We ran r2SCAN+U on Pb2CdNpO6 (P21/c, #14) and found that its energy above hull is 7 meV/atom and its density is 9.35 g/cm³.
We ran r2SCAN on TaPd4Pt4 (I4/mmm, #139) and found that its quadrupole coupling size (Pd) is 64.1 MHz and its highest NQR line (Pd) is 18.6 MHz.
When Ca5Ga2P4 (Cmce, #64) (pressurized to 4 GPa) is calculated with r2SCAN, the density of states within about 0.4 eV of the Fermi level is 0.162 states/eV per atom.
When CaFe2O4-type BaLa2O4 is calculated with r2SCAN shifted to the HSE06 gap, the onset of direct absorption at 1 per μm is 5.01 eV, the calculated onset above band gap is 0.47 eV, the onset of direct absorption at 10 per μm is 5.65 eV, the direct absorption at 589 nm is 0.00 per μm and the efficiency of an ideal solar cell 0.5 μm thick by direct absorption is 0.0 %.
We ran r2SCAN+U on SnMoO2 (P2/c, #13) and found that its energy of formation is -1.5 eV/atom.
We ran HSE06+D3(BJ) on ScSb2Se2S2Br (C2/m, #12) (+1% [010] uniaxial strain) and found that its lowest optical phonon at the zone centre (negative if imaginary) is 51.71 cm⁻¹.
We ran r2SCAN on Sr4SSe3 (Cmmm, #65) (with the lattice vectors of Ba4SSe3) and found that its shear modulus (Hill average) is 19.72 GPa, its Young's modulus (Hill average) is 44.72 GPa, its Poisson's ratio (Hill average) is 0.134, its longitudinal speed of sound in a polycrystal is 3.603 km/s and its transverse speed of sound in a polycrystal is 2.342 km/s.
We ran r2SCAN on CoRuIr2 (I4/mmm) and found that its unscreened plasma energy of free electrons is 7.15 eV, its least unscreened plasma energy over polarisations is 6.10 eV, its plasmonic quality −ε1/ε2 at 633 nm is 0.26, its sunlight absorbed by an opaque piece is 26 %, its daylight through a 10 nm film is 7 % and its width of hyperbolic range is 0.00 eV.
When CeAm4N5 (R-3m, #166) is calculated with r2SCAN, the calculated band gap is 0.0 eV.
When Sc2Co2Ge (Immm) is calculated with r2SCAN, the log moment slope with log volume is 2.50 and the hydrostatic bulk modulus is 114 GPa.
When Ba7Sr2Si12O15(CN2)6N8 (P1, #1) is calculated with PBE0, the calculated band gap is 5.7 eV.
When K2NbTe3O12 (R-3m, #166) is calculated with r2SCAN, the volume is 15 Å³/atom.
We ran r2SCAN on Sc2HfP (Cmcm) and found that its mean Bader basin volume (Sc) is 12.6 Å³, its mean Bader basin volume (Hf) is 28.5 Å³ and its mean Bader basin volume (P) is 25.1 Å³.
We ran r2SCAN on NbFe2Rh3 (P4/nmm, #129) and found that its energy of formation is -0.3 eV/atom.
We ran r2SCAN on ThAm2O6 (P-3m1) and found that its electrons per atom (filled shells, Th 6d) is 1.3, its band centre from the Fermi level (filled shells, Th 6d) is -4.06 eV, its electrons per atom (filled shells, Th 5f) is 0.7, its band centre from the Fermi level (filled shells, Th 5f) is -2.73 eV, its electrons per atom (filled shells, Am 6d) is 1.2 and its band centre from the Fermi level (filled shells, Am 6d) is -4.04 eV.
We ran HSE06 on SiPS (Pbam, #55) and found that its calculated least direct gap is 2.07 eV.
When the (110) surface of RaTl2GePo4 (P-421c, #114) is calculated with r2SCAN, the surface ionization energy is 4.3 eV.
We ran r2SCAN+rVV10 on Cs4CuSb2Cl12 (C2/m) and found that its sizes of spin moments (with spin-orbit coupling, Cu) is 0.42 μB.
We ran PBEsol on Rh4Co5 (I4/mmm, #139) and found that its volume is 12 Å³/atom.
When p-type carriers in ZrSe3 (P21/m, #11) is calculated with r2SCAN with spin–orbit coupling (remark: The undoped crystal's own electrons and holes change the coefficient by 10 μV/K or more up to 10¹⁸ per cm³ at 600 K and up to 10¹⁹ at 900 K, and the second set's often at heavier doping and lower temperature too. Those values, of which some even have their sign reversed, hang on the gap, and on giving electrons and holes the same relaxation time. r2SCAN usually makes a gap too narrow. HSE06 gives these bands a gap of 0.93 eV), the Seebeck coefficient at 900 K (doping 1e+18 per cm³) is -186 μV/K, the Seebeck coefficient at 900 K (doping 1e+19 per cm³) is 74 μV/K, the Seebeck coefficient at 900 K (doping 1e+20 per cm³) is 261 μV/K and the Seebeck coefficient at 900 K (doping 1e+21 per cm³) is 108 μV/K.
We ran r2SCAN on Ti4Mo2Si5 (Ibam, #72) and found that its field gradient Vzz (Mo) is -7.36 ×10²¹ V/m², its field gradient's asymmetry (Mo) is 0.91, its quadrupole coupling size (Mo) is 3.91 MHz and its highest NQR line (Mo) is 1.05 MHz.
When the NiGe (210)/CuZn (110) interface is calculated with r2SCAN+rVV10, the work of separation is 2.44 J/m², the work of adhesion (at most twice the metal's surface energy) is 2.44 J/m², the contact angle is 59 degrees and the spacing is 1.65 Å.
When Ag4SrP2 (R-3m) is calculated with PBEsol, the energy of formation is -0.3 eV/atom.
When K2BaPu3O12 (P-1) is calculated with r2SCAN+U, the energy above hull is 67 meV/atom and the density is 6.01 g/cm³.
When MnInF5 (Immm, #71) is calculated with r2SCAN+U, the energy above hull is 82 meV/atom and the density is 4.05 g/cm³.
We ran PET-MAD-S 1.6+D3(BJ) (machine-learned potential) on Cs2NaBiBr6 (Fm-3m, #225) and found that its bulk modulus is 18 GPa.
When Al(SH)S (Cmc21, #36) is calculated with r2SCAN with spin–orbit coupling, the r2SCAN gap with the coupling is 2.32 eV.
We ran r2SCAN on GaAl7N8 (Cm, #8) and found that its net moment is 0.0 μB/atom.
We ran r2SCAN+rVV10 on the orthorhombic AlInN2 (010) [wurtzite (10-10)]/PbFCl-type CaHBr (001) interface and found that its work of separation is 0.327 J/m², its shortest distance across is 3.04 Å and its interface dipole is 0.579 eV.
We ran r2SCAN on Mg2W3O8 (P63mc) and found that its calculated least direct gap is 2.19 eV.
We ran LDA on a neutral Ni vacancy (site 4 of 4) in Sc3Ni7P4 (C2/m, #12) (28 atoms per supercell) and found that its density of states within about 0.4 eV of the Fermi level is 0.612 states/eV per atom.
We ran r2SCAN+U+rVV10 on LiCrBr4 (P2/m, #10) and found that its rms displacement at 298 K (Br, a) is 0.124 Å, its rms displacement at 298 K (Br, b) is 0.111 Å and its rms displacement at 298 K (Br, c) is 0.119 Å.